First-principles data

r²SCAN+D3(BJ)-ATM predicts that Zr₃Hf₂Se₁₀ [#12] has a conventional cell volume of 769.6 Å³ and a number of formula units Z of 2.

DFT (r2SCAN) gives Al5RhTe3O18 [Cmm2] a unit cell volume (108 atoms) of 1064 Å³.

DFT (LDA) predicts that KLiF2 [P4/mmm] has a unit-cell volume of 56.22 Å³ and a number of formula units Z of 1.

PET-MAD-S 1.6 (machine-learned potential) predicts that alpha-quartz silica [#154] has a unit-cell volume (Z = 3) of 113.8 Å³ and a volume per atom of 12.65 Å³.

DFT (LDA) gives NiTiSb [#216] a unit cell volume (Z = 4) of 195.9 Å³ and a volume per atom of 16.33 Å³.

BEEF-vdW predicts that PdRuTi₄ [#123] has a volume of the unit cell (Z = 1) of 94.59 Å³.

HSE12s predicts that GeSi₈C [#160] has a unit cell volume (hexagonal axes, 30 atoms) of 548.8 Å³ and a volume per atom of 18.29 Å³.

rev-vdW-DF2 gives PtHfS₄ [#10] a unit cell volume of 121.8 Å³, a number of atoms in the cell of 6 and a volume per atom of 20.30 Å³.

DFT (r2SCAN) gives ScCuCaS₃ [#11] a unit cell volume (12 atoms) of 234.0 Å³.

DFT (r2SCAN) predicts that Li₄Au₄Ge [#139] has a unit cell volume of 293.2 Å³, a number of atoms in the cell of 18 and a volume per atom of 16.29 Å³.

DFT (r2SCAN) predicts that Ni2VSn [C2/m] has a volume of the conventional unit cell of 217.9 Å³ and a number of formula units Z of 4.

PET-OMAD-S (machine-learned potential) predicts that GaAl3As4 [Amm2] has a volume of the conventional unit cell of 365.9 Å³ and a number of atoms in the cell of 16.

PET-OMat-S (machine-learned potential) gives Cu₂PuSi₂ [#139] (remark: not the ground state) a conventional cell volume of 158.5 Å³ and a number of formula units Z of 2.

DFT-PBEsol gives TiZrGe₂Si₂ [#5] a unit cell volume of 190.2 Å³ and a number of formula units Z of 2.

MACE-MPA-0 (machine-learned potential) predicts that Mo₄Ti₂Nb₃ [#164] has a cell volume V (Z = 1) of 150.5 Å³.

DFT-PBEsol predicts that Hf2CoCuGe2 [P3m1] has a unit cell volume (Z = 1) of 92.23 Å³ and a volume per atom of 15.37 Å³.

hybrid DFT (HSE06) predicts that AgHgAsS3 [Cc] has a volume of the unit cell of 555.1 Å³, a number of formula units Z of 4 and a volume per atom of 23.13 Å³.

DFT (r2SCAN) predicts that Al₃Zn₅Ag₃ [#156] has a unit cell volume (11 atoms) of 171.4 Å³ and a volume per atom of 15.58 Å³.

PET-MAD-S 1.6 (machine-learned potential) predicts that Pt₂TiZrSi₂ [#160] has a volume of the unit cell (hexagonal axes) of 322.1 Å³ and a number of formula units Z of 3.

DFT-PBEsol predicts that MnCrO₄ [#65] has a volume of the unit cell (12 atoms) of 110.0 Å³.

hybrid DFT (HSE06) predicts that Be₂Si₂PSb₃ [#5] has a unit cell volume of 354.0 Å³, a number of formula units Z of 2 and a volume per atom of 22.13 Å³.

DFT-PBE predicts that InAl3P4 [Amm2] has a unit cell volume of 354.0 Å³ and a number of atoms in the cell of 16.

DFT (r2SCAN) gives pyrochlore ytterbium titanate a unit-cell volume of 1005 Å³ and a number of atoms in the cell of 88.

PBE+D3(BJ) predicts that Al₂Ga₂AsP₃ [#42] has a unit cell volume of 674.9 Å³ and a number of formula units Z of 4.

DFT (r2SCAN) predicts that CdLi₂GeSe₂S₂ [#1] has a volume of the unit cell (8 atoms) of 185.5 Å³ and a volume per atom of 23.18 Å³.

DFT-PBEsol gives Nb2Se5 [I4/mmm] a unit cell volume (Z = 2) of 545.2 Å³.

DFT (r2SCAN) predicts that MoYB₄ [#191] has a unit-cell volume of 60.45 Å³ and a number of atoms in the cell of 6.

r²SCAN+rVV10 gives ZnTlInSnP4 [I-4] a cell volume V of 388.4 Å³ and a number of atoms in the cell of 16.

optB86b-vdW gives WNbZrN₃ [#164] a unit-cell volume of 131.2 Å³, a number of formula units Z of 2 and a volume per atom of 10.93 Å³.

DFT (r2SCAN) predicts that SrCaLa₄C₂Sn₂ [#139] has a volume of the conventional unit cell (20 atoms) of 563.6 Å³ and a volume per atom of 28.18 Å³.

DFT (LDA) predicts that NaBCl4 [Cmcm] has a unit cell volume (24 atoms) of 520.4 Å³.

PET-MAD-S 1.6+D3(BJ) (machine-learned potential) gives AlGa₇As₇P [#160] a unit cell volume (hexagonal axes, 48 atoms) of 1062 Å³.